First-principles data

[r²SCAN] cubic Cr3S4 (No. 227): unit cell volume (56 atoms) = 1018 Å³
[HSE06] CaHgZnSi2 (I-4m2): unit cell volume = 200.6 Å³, number of atoms in the cell = 10
[r²SCAN] orthorhombic HfZr2VN4 (No. 25): unit cell volume = 91.10 Å³, number of formula units Z = 1, volume per atom = 11.39 Å³
[PET-OMAD-S (machine-learned potential)] trigonal MgCdZnTe3 (No. 156): unit cell volume = 190.9 Å³, number of formula units Z = 1
[LAK] tetragonal ZrAu2 (No. 139): unit cell volume (6 atoms) = 118.8 Å³
[PBEsol] monoclinic PtPdNi2Si2Ge2 (No. 6): unit cell volume = 111.6 Å³, number of formula units Z = 1, volume per atom = 13.95 Å³
[r²SCAN] Sc4CS2 (Cmmm): unit cell volume = 258.3 Å³, number of atoms in the cell = 14
[PBEsol] tetragonal TaSiAs (No. 129): unit cell volume (Z = 2) = 95.00 Å³, volume per atom = 15.83 Å³
[r²SCAN] monoclinic LiAg2SbSeS3 (No. 7): unit cell volume (16 atoms) = 386.4 Å³, volume per atom = 24.15 Å³
[r²SCAN] orthorhombic CaIrIn2Ga2 (No. 51): unit cell volume (Z = 2) = 247.4 Å³
[r²SCAN+rVV10] tetragonal AgCmTe2 (No. 113): unit cell volume = 242.9 Å³, number of atoms in the cell = 8
[PET-OMat-S+D3(BJ) (machine-learned potential)] monoclinic W2TiS5Te (No. 8): unit cell volume = 342.3 Å³, number of atoms in the cell = 18
[HSE06] cubic CaAg2In (No. 225): unit cell volume = 352.7 Å³, number of formula units Z = 4
[PET-OMAD-S (machine-learned potential)] rhombohedral Sn2PbSi (No. 160): unit cell volume (hexagonal axes, Z = 3) = 385.7 Å³, volume per atom = 32.14 Å³
[r²SCAN+rVV10] triclinic Cs2PbO2 (No. 2): unit cell volume (Z = 4) = 552.4 Å³, volume per atom = 27.62 Å³
[PBEsol] Mg3Y3Au2Ag (P-62m): unit cell volume = 200.1 Å³, number of formula units Z = 1
[r²SCAN] Mg3Sc2Hf3O3N5 (P4/mmm): unit cell volume = 173.8 Å³, number of atoms in the cell = 16, volume per atom = 10.86 Å³
[PBEsol] cubic Ti2CoPb (No. 216): unit cell volume (Z = 4) = 256.4 Å³, volume per atom = 16.03 Å³
[PBEsol] LaScS3 (Cmcm): unit cell volume (Z = 4) = 428.1 Å³
[PBEsol] rhombohedral Nb7Pt (No. 166): unit cell volume (hexagonal axes, 48 atoms) = 821.5 Å³, volume per atom = 17.11 Å³
[SevenNet-l3i5 (machine-learned potential)] tetragonal CaFeIrGe2 (No. 119): unit cell volume = 176.5 Å³, number of atoms in the cell = 10
[LDA] Zr6Ge2N (P-31m): unit cell volume = 174.3 Å³, number of atoms in the cell = 9
[r²SCAN] tetragonal ThPt2Si2 (No. 129): unit cell volume (10 atoms) = 179.3 Å³
[MACE-MPA-0 (machine-learned potential)] orthorhombic Pb2TiSnO6 (No. 38): unit cell volume (20 atoms) = 275.1 Å³
[r²SCAN] monoclinic Cr2WMoO8 (No. 3): unit cell volume = 126.0 Å³, number of atoms in the cell = 12
[r²SCAN+rVV10] triclinic Ge13Sb13Te32 (No. 1): unit cell volume (Z = 1) = 1803 Å³
[r²SCAN] trigonal Li4BeTeI4 (No. 156): unit cell volume (Z = 1) = 260.8 Å³
[r²SCAN] FeSi-type PtAl: unit cell volume (Z = 4) = 116.1 Å³, volume per atom = 14.51 Å³
[PBE] NiSi (F-43m): unit cell volume (Z = 4) = 136.6 Å³, volume per atom = 17.07 Å³
[PBEsol] rhombohedral Hf2CH (No. 166): unit cell volume (hexagonal axes, 12 atoms) = 144.1 Å³
[r²SCAN] tetragonal Ca4PS2Cl (No. 139): unit cell volume = 383.1 Å³, number of atoms in the cell = 16
[r²SCAN] cubic Sr3Mg3Sb4 (No. 220): unit cell volume (40 atoms) = 1220 Å³